Calculated properties

SrAg<sub>2</sub>SiSe<sub>2</sub>S<sub>2</sub> (C2) by r2SCAN+SOC (remark: The undoped crystal's own electrons and holes change the coefficient by 10 μV/K or more up to 10¹⁸ per cm³ at 900 K, and the second set's often at heavier doping and lower temperature too. Those values hang on the gap, and on giving electrons and holes the same relaxation time. r2SCAN usually makes a gap too narrow. HSE06 gives these bands a gap of 1.35 eV) → relaxation-time-normalized electrical conductivity of the undoped crystal at 600 K 0.00060 ×10¹⁸ per Ω m s, relaxation-time-normalized electrical conductivity of the undoped crystal at 900 K 0.017 ×10¹⁸ per Ω m s
MgPt<sub>3</sub>O<sub>6</sub> (Cmmm) by r2SCAN+SOC (remark: The undoped crystal's own electrons and holes change the coefficient by 10 μV/K or more up to 10¹⁹ per cm³ at 600 K and up to 10²⁰ at 900 K, and the second set's often at heavier doping and lower temperature too. Those values hang on the gap, and on giving electrons and holes the same relaxation time. r2SCAN usually makes a gap too narrow. HSE06 gives these bands a gap of 1.21 eV) → intrinsic σ/τ along the a axis at room temperature 0.00017 ×10¹⁸ per Ω m s, intrinsic σ/τ along the a axis at 600 K 0.037 ×10¹⁸ per Ω m s, intrinsic σ/τ along the a axis at 900 K 0.24 ×10¹⁸ per Ω m s, undoped conductivity σ along lattice vector b divided by scattering time τ at room temperature 0.00016 ×10¹⁸ per Ω m s, undoped conductivity σ along lattice vector b divided by scattering time τ at 600 K 0.040 ×10¹⁸ per Ω m s, undoped conductivity σ along lattice vector b divided by scattering time τ at 900 K 0.27 ×10¹⁸ per Ω m s
AgNbO<sub>3</sub> (Cmcm) by r2SCAN+SOC (remark: The undoped crystal's own electrons and holes change the coefficient by 10 μV/K or more up to 10¹⁸ per cm³ at 900 K, and the second set's often at heavier doping and lower temperature too. Those values hang on the gap, and on giving electrons and holes the same relaxation time. r2SCAN usually makes a gap too narrow. HSE06 gives these bands a gap of 2.36 eV) → intrinsic σ/τ along the a axis at 900 K 0.0034 ×10¹⁸ per Ω m s, undoped conductivity σ along lattice vector b divided by scattering time τ at 900 K 0.0061 ×10¹⁸ per Ω m s, σ<sub>c</sub>/τ (undoped, 900 K) 0.0068 ×10¹⁸ per Ω m s
ScSeS (C2/m) by r2SCAN+SOC (remark: The undoped crystal's own electrons and holes change the coefficient by 10 μV/K or more up to 10¹⁹ per cm³ at 600 K and up to 10²⁰ at 900 K, and the second set's often at heavier doping and lower temperature too. Those values hang on the gap, and on giving electrons and holes the same relaxation time. r2SCAN usually makes a gap too narrow. HSE06 gives these bands a gap of 0.89 eV) → smallest principal value of intrinsic σ/τ at room temperature 0.00094 ×10¹⁸ per Ω m s, smallest principal value of intrinsic σ/τ at 600 K 0.11 ×10¹⁸ per Ω m s, smallest principal value of intrinsic σ/τ at 900 K 0.67 ×10¹⁸ per Ω m s
Ag<sub>2</sub>PdO<sub>2</sub> (Immm) by r2SCAN+SOC (remark: The undoped crystal's own electrons and holes change the coefficient by 10 μV/K or more up to 10¹⁸ per cm³ at 300 K, up to 10²⁰ at 600 K and up to 10²⁰ at 900 K, and the second set's often at heavier doping and lower temperature too. Those values, of which some even have their sign reversed, hang on the gap, and on giving electrons and holes the same relaxation time. r2SCAN usually makes a gap too narrow. HSE06 gives these bands a gap of 1.10 eV) → intrinsic σ/τ along the a axis at room temperature 0.040 ×10¹⁸ per Ω m s, intrinsic σ/τ along the a axis at 600 K 1.2 ×10¹⁸ per Ω m s, intrinsic σ/τ along the a axis at 900 K 4.8 ×10¹⁸ per Ω m s, undoped conductivity σ along lattice vector b divided by scattering time τ at room temperature 0.025 ×10¹⁸ per Ω m s, undoped conductivity σ along lattice vector b divided by scattering time τ at 600 K 0.85 ×10¹⁸ per Ω m s, undoped conductivity σ along lattice vector b divided by scattering time τ at 900 K 3.7 ×10¹⁸ per Ω m s
AgZn<sub>2</sub>AlTe<sub>4</sub> (I-42m) by r2SCAN+SOC → relaxation-time-normalized electrical conductivity of the undoped crystal at 900 K 0.00055 ×10¹⁸ per Ω m s
ZrSe<sub>5</sub> (Cmcm) by HSE06+SOC → intrinsic σ/τ along the a axis at room temperature 0.34 ×10¹⁸ per Ω m s, intrinsic σ/τ along the a axis at 600 K 4.7 ×10¹⁸ per Ω m s, intrinsic σ/τ along the a axis at 900 K 13 ×10¹⁸ per Ω m s, undoped conductivity σ along lattice vector b divided by scattering time τ at room temperature 0.0017 ×10¹⁸ per Ω m s, undoped conductivity σ along lattice vector b divided by scattering time τ at 600 K 0.022 ×10¹⁸ per Ω m s, undoped conductivity σ along lattice vector b divided by scattering time τ at 900 K 0.057 ×10¹⁸ per Ω m s
HgIn<sub>4</sub>As<sub>4</sub>Se (R3m) by r2SCAN+SOC (remark: The undoped crystal's own electrons and holes change the coefficient by 10 μV/K or more up to 10¹⁹ per cm³ at 300 K, up to 10¹⁹ at 600 K and up to 10²⁰ at 900 K, and the second set's often at heavier doping and lower temperature too. Those values, of which some even have their sign reversed, hang on the gap, and on giving electrons and holes the same relaxation time. r2SCAN can close a real gap) → intrinsic σ/τ along the a axis at 600 K 1.1 ×10¹⁸ per Ω m s, intrinsic σ/τ along the a axis at 900 K 2.1 ×10¹⁸ per Ω m s, σ<sub>c</sub>/τ (undoped, 300 K) 0.29 ×10¹⁸ per Ω m s, σ<sub>c</sub>/τ (undoped, 600 K) 0.92 ×10¹⁸ per Ω m s, σ<sub>c</sub>/τ (undoped, 900 K) 1.8 ×10¹⁸ per Ω m s